We ran r2SCAN+rVV10 on C10H15N3O4 (Pc) and found that its stiffness matrix element C$_{46}$ is -1.9 GPa.

We ran r²SCAN on LaMg$_{10}$Ag$_{2}$ (No. 69) and found that its stiffness matrix element C$_{11}$ is 86.0 GPa, its stiffness matrix element C$_{12}$ is 28.3 GPa, its stiffness matrix element C$_{13}$ is 24.7 GPa, its stiffness matrix element C$_{22}$ is 80.5 GPa, its stiffness matrix element C$_{23}$ is 33.5 GPa and its stiffness matrix element C$_{33}$ is 80.4 GPa.

We ran r²SCAN on Ni$_{4}$IrPt$_{3}$ (No. 12) and found that its stiffness matrix element C$_{11}$ is 371 GPa, its stiffness matrix element C$_{12}$ is 193 GPa, its stiffness matrix element C$_{13}$ is 143 GPa, its stiffness matrix element C$_{22}$ is 365 GPa, its stiffness matrix element C$_{23}$ is 192 GPa and its stiffness matrix element C$_{33}$ is 397 GPa.

We ran r²SCAN on Ca$_{2}$Pd$_{6}$B (No. 225) and found that its stiffness matrix element C$_{11}$ is 178 GPa, its stiffness matrix element C$_{12}$ is 98.6 GPa and its stiffness matrix element C$_{44}$ is 55.2 GPa.

When InP3O9 (Cc) is calculated with r²SCAN, the stiffness matrix element C$_{44}$ is 37.0 GPa, the stiffness matrix element C$_{55}$ is 31.9 GPa, the stiffness matrix element C$_{66}$ is 47.5 GPa, the stiffness matrix element C$_{15}$ is -14.5 GPa, the stiffness matrix element C$_{25}$ is -4.9 GPa and the stiffness matrix element C$_{35}$ is -5.3 GPa.

We ran r²SCAN on La$_{4}$Ag$_{3}$Au$_{2}$ (No. 164) and found that its stiffness matrix element C$_{11}$ is 100 GPa, its stiffness matrix element C$_{12}$ is 63.0 GPa, its stiffness matrix element C$_{13}$ is 41.9 GPa, its stiffness matrix element C$_{33}$ is 68.7 GPa, its stiffness matrix element C$_{44}$ is 15.0 GPa and its stiffness matrix element C$_{14}$ is 2.1 GPa.

We ran r²SCAN on La$_{7}$Rh$_{4}$Ir (No. 8) and found that its stiffness matrix element C$_{11}$ is 92.0 GPa, its stiffness matrix element C$_{12}$ is 51.6 GPa, its stiffness matrix element C$_{13}$ is 41.2 GPa, its stiffness matrix element C$_{22}$ is 93.4 GPa, its stiffness matrix element C$_{23}$ is 39.0 GPa and its stiffness matrix element C$_{33}$ is 86.1 GPa.

When RhPtZn$_{6}$ (No. 25) is calculated with r²SCAN, the stiffness matrix element C$_{11}$ is 250 GPa, the stiffness matrix element C$_{12}$ is 91.9 GPa, the stiffness matrix element C$_{13}$ is 106 GPa, the stiffness matrix element C$_{22}$ is 244 GPa, the stiffness matrix element C$_{23}$ is 103 GPa and the stiffness matrix element C$_{33}$ is 189 GPa.

When VMnGe (No. 62) is calculated with r²SCAN, the stiffness matrix element C$_{11}$ is 169 GPa, the stiffness matrix element C$_{12}$ is 89.9 GPa, the stiffness matrix element C$_{13}$ is 32.6 GPa, the stiffness matrix element C$_{22}$ is 90.9 GPa, the stiffness matrix element C$_{23}$ is 76.0 GPa and the stiffness matrix element C$_{33}$ is 184 GPa.

When Pd$_{2}$Te$_{3}$ (No. 148) is calculated with r²SCAN, the stiffness matrix element C$_{11}$ is 107 GPa, the stiffness matrix element C$_{12}$ is 56.9 GPa, the stiffness matrix element C$_{13}$ is 39.7 GPa, the stiffness matrix element C$_{33}$ is 63.2 GPa, the stiffness matrix element C$_{44}$ is 19.0 GPa and the stiffness matrix element C$_{14}$ is 0.0 GPa.

We ran r²SCAN on Ni₄ErAs₂ (No. 136) and found that its stiffness matrix element C$_{11}$ is 226 GPa, its stiffness matrix element C$_{12}$ is 124 GPa, its stiffness matrix element C$_{13}$ is 130 GPa, its stiffness matrix element C$_{33}$ is 267 GPa, its stiffness matrix element C$_{44}$ is 81.1 GPa and its stiffness matrix element C$_{66}$ is 80.7 GPa.

When MgRuGe$_{2}$ (No. 63) is calculated with r²SCAN, the stiffness matrix element C$_{44}$ is 75.5 GPa, the stiffness matrix element C$_{55}$ is 110 GPa and the stiffness matrix element C$_{66}$ is 62.0 GPa.

When Ca$_{2}$PdInO$_{6}$ (No. 14) is calculated with r²SCAN, the stiffness matrix element C$_{44}$ is 73.6 GPa, the stiffness matrix element C$_{55}$ is 52.8 GPa, the stiffness matrix element C$_{66}$ is 65.2 GPa, the stiffness matrix element C$_{15}$ is -1.1 GPa, the stiffness matrix element C$_{25}$ is 4.0 GPa and the stiffness matrix element C$_{35}$ is -4.6 GPa.

We ran r²SCAN on K$_{2}$SnP$_{2}$O$_{7}$ (No. 14) and found that its stiffness matrix element C$_{11}$ is 75.9 GPa, its stiffness matrix element C$_{12}$ is 15.6 GPa, its stiffness matrix element C$_{13}$ is 22.0 GPa, its stiffness matrix element C$_{22}$ is 49.1 GPa, its stiffness matrix element C$_{23}$ is 18.0 GPa and its stiffness matrix element C$_{33}$ is 60.1 GPa.

We ran r²SCAN on Zr$_{2}$Cu$_{7}$ (No. 12) and found that its stiffness matrix element C$_{44}$ is 50.3 GPa, its stiffness matrix element C$_{55}$ is 38.6 GPa, its stiffness matrix element C$_{66}$ is 62.6 GPa, its stiffness matrix element C$_{15}$ is -22.7 GPa, its stiffness matrix element C$_{25}$ is 21.8 GPa and its stiffness matrix element C$_{35}$ is 13.9 GPa.

We ran r2SCAN+rVV10 on C$_{10}$H$_{10}$Cd$_{2}$N$_{4}$O$_{10}$ (No. 14) and found that its stiffness matrix element C$_{46}$ is 1.9 GPa.

When SrPtSn$_{2}$ (No. 11) is calculated with r²SCAN, the stiffness matrix element C$_{11}$ is 94.3 GPa, the stiffness matrix element C$_{12}$ is 33.3 GPa, the stiffness matrix element C$_{13}$ is 50.3 GPa, the stiffness matrix element C$_{22}$ is 118 GPa, the stiffness matrix element C$_{23}$ is 69.4 GPa and the stiffness matrix element C$_{33}$ is 123 GPa.

When CrSnSe$_{4}$ (No. 12) is calculated with r2SCAN+rVV10, the stiffness matrix element C$_{44}$ is 30.1 GPa, the stiffness matrix element C$_{55}$ is 11.3 GPa, the stiffness matrix element C$_{66}$ is 6.1 GPa, the stiffness matrix element C$_{15}$ is 0.0 GPa, the stiffness matrix element C$_{25}$ is -0.9 GPa and the stiffness matrix element C$_{35}$ is -11.0 GPa.

When PtS4F (P-1) is calculated with r2SCAN+rVV10, the stiffness matrix element C$_{44}$ is 6.3 GPa, the stiffness matrix element C$_{55}$ is 2.5 GPa, the stiffness matrix element C$_{66}$ is 43.7 GPa, the stiffness matrix element C$_{14}$ is -2.0 GPa, the stiffness matrix element C$_{15}$ is -0.6 GPa and the stiffness matrix element C$_{16}$ is -2.4 GPa.

We ran r²SCAN on Y8CuAl2 (C2/m) and found that its stiffness matrix element C$_{44}$ is 40.0 GPa, its stiffness matrix element C$_{55}$ is 11.9 GPa, its stiffness matrix element C$_{66}$ is 37.6 GPa, its stiffness matrix element C$_{15}$ is 1.2 GPa, its stiffness matrix element C$_{25}$ is 1.7 GPa and its stiffness matrix element C$_{35}$ is -6.9 GPa.

When Ca$_{3}$Ag$_{2}$Sn$_{3}$ (No. 63) is calculated with r²SCAN, the stiffness matrix element C$_{44}$ is 32.4 GPa, the stiffness matrix element C$_{55}$ is 31.5 GPa and the stiffness matrix element C$_{66}$ is 28.6 GPa.

We ran r2SCAN+U+rVV10 on CrO(AsO$_{4}$) (No. 14) and found that its stiffness matrix element C$_{44}$ is 50.7 GPa, its stiffness matrix element C$_{55}$ is 50.6 GPa, its stiffness matrix element C$_{66}$ is 46.1 GPa, its stiffness matrix element C$_{15}$ is -14.8 GPa, its stiffness matrix element C$_{25}$ is -1.4 GPa and its stiffness matrix element C$_{35}$ is 8.1 GPa.

We ran r2SCAN+U on ordered CrSn$_{0.5}$Ge$_{0.5}$O$_{4}$ (No. 12) and found that its stiffness matrix element C$_{11}$ is 431 GPa, its stiffness matrix element C$_{12}$ is 0.2 GPa, its stiffness matrix element C$_{13}$ is 157 GPa, its stiffness matrix element C$_{22}$ is 469 GPa, its stiffness matrix element C$_{23}$ is 158 GPa and its stiffness matrix element C$_{33}$ is 513 GPa.

When C$_{9}$H$_{12}$N$_{2}$O$_{2}$S (No. 4) is calculated with r2SCAN+rVV10, the stiffness matrix element C$_{11}$ is 23.0 GPa, the stiffness matrix element C$_{12}$ is 7.5 GPa, the stiffness matrix element C$_{13}$ is 7.4 GPa, the stiffness matrix element C$_{22}$ is 17.3 GPa, the stiffness matrix element C$_{23}$ is 9.5 GPa and the stiffness matrix element C$_{33}$ is 30.2 GPa.